DFT results

Sb2S2ICl [Pmc21, no. 26]
functional: HSE06+D3
unit cell volume: 310.7 Å³
number of atoms in the cell: 12
volume per atom: 25.89 Å³

BaCaPd [P4/nmm, no. 129]
functional: r²SCAN
volume of the conventional unit cell (Z = 2): 198.4 Å³

TaWS4 [P1, no. 1]
functional: HSE06+D3(BJ)
volume of the unit cell (6 atoms): 103.9 Å³
volume per atom: 17.31 Å³

Zr13Hg6N8 [R-3m, no. 166]
functional: r²SCAN
unit cell volume (hexagonal axes): 1315 Å³
number of atoms in the cell: 81
volume per atom: 16.24 Å³

tetragonal YOCl
functional: MACE-MPA-0 (machine-learned potential)
unit-cell volume: 101.3 Å³
number of formula units Z: 2

MgCdHg2Se4 [P3m1]
functional: PBEsol
cell volume V: 449.5 Å³
number of formula units Z: 2
volume per atom: 28.09 Å³

Mn2IrPt [C2/m, no. 12]
functional: PBEsol
remark: not the ground state
volume of the conventional unit cell (Z = 6): 305.8 Å³
volume per atom: 12.74 Å³

Sr2Al2O5 [Immm, no. 71]
functional: PBEsol
unit cell volume: 353.8 Å³
number of formula units Z: 2
volume per atom: 19.65 Å³